Simulation summary

At the r2SCAN level, Cd5SeTe4 (#160) shows a wavenumber of the lowest-lying optical phonon at the Brillouin zone centre (negative if imaginary) of 21.27 1/cm.

At the LDA level, MoTaNb2 (#47) shows a wavenumber of the lowest-lying optical phonon at the Brillouin zone centre (negative if imaginary) of 148.1 1/cm.

According to HSE06, AlRhRuNb (#119) (at the lattice parameters of NbRuNiAl) has a wavenumber of the lowest-lying optical phonon at the Brillouin zone centre (negative if imaginary) of 166.8 1/cm.

As measured, unstrained In2O3 (Ia-3) has an electronic permittivity of 4.08 (single crystal). As measured, unstrained In2O3 (cubic, Tl2O3 type, Ia-3) has a refractive index of 2.08 (at 589.3 nm). According to r2SCAN, Rh2O3(II)-type In2O3 (under biaxial strain of +3% in the (001) plane) has a wavenumber of the lowest-lying optical phonon at the Brillouin zone centre (negative if imaginary) of 98.86 1/cm, an average high-frequency dielectric constant of 4.888 and a zero-frequency electronic refractive index (directional average) of 2.211.

According to r2SCAN, Ba2H2BrI (#99) has a wavenumber of the lowest-lying optical phonon at the Brillouin zone centre (negative if imaginary) of 55.84 1/cm, an average high-frequency dielectric constant of 3.852, a zero-frequency electronic refractive index (directional average) of 1.963 and a birefringence (ne − no) of -0.017.

According to vdW-DF-cx, ZnMgS2 (#122) (+3% uniaxial deformation along [110]) has a wavenumber of the lowest-lying optical phonon at the Brillouin zone centre (negative if imaginary) of 90.58 1/cm.

At the r2SCAN level, Pd2WTi3 (#65) (under 4.5 GPa) shows a wavenumber of the lowest-lying optical phonon at the Brillouin zone centre (negative if imaginary) of 103.4 1/cm.

At the MACE-MPA-0 (machine-learned potential) level, Ca4Ti3O10 (I4/mmm) shows a wavenumber of the lowest-lying optical phonon at the Brillouin zone centre (negative if imaginary) of -106.2 1/cm.

According to r2SCAN, AuRb3Br2 (#71) has a wavenumber of the lowest-lying optical phonon at the Brillouin zone centre (negative if imaginary) of 35.46 1/cm.

According to PBEsol, In3Y2La (#123) has a wavenumber of the lowest-lying optical phonon at the Brillouin zone centre (negative if imaginary) of 68.61 1/cm.

At the PBEsol level, MnCd4Se2Te3 (#44) (remark: not the ground state) shows a wavenumber of the lowest-lying optical phonon at the Brillouin zone centre (negative if imaginary) of 28.22 1/cm.

According to r2SCAN, SnZnSb2 (#122) (-1% uniaxial deformation along [110]) has a wavenumber of the lowest-lying optical phonon at the Brillouin zone centre (negative if imaginary) of 48.56 1/cm.

According to SevenNet-0 (machine-learned potential), HgMgF4 (#123) has a wavenumber of the lowest-lying optical phonon at the Brillouin zone centre (negative if imaginary) of -100.0 1/cm.

According to r2SCAN, Co4N (#221) ((001) plane strained biaxially by +2.4%, remaining dimensions unchanged) has a wavenumber of the lowest-lying optical phonon at the Brillouin zone centre (negative if imaginary) of 114.4 1/cm.

At the HSE06 level, CuPd2Hf (#139) shows a wavenumber of the lowest-lying optical phonon at the Brillouin zone centre (negative if imaginary) of 132.6 1/cm.

According to MACE-MPA-0 (machine-learned potential), YRu2AsSi (I4mm) has a wavenumber of the lowest-lying optical phonon at the Brillouin zone centre (negative if imaginary) of 102.8 1/cm.